Calculated properties

W5NbMo2 in Cmmm; HSE06; ΔEf: 0.0 eV per atom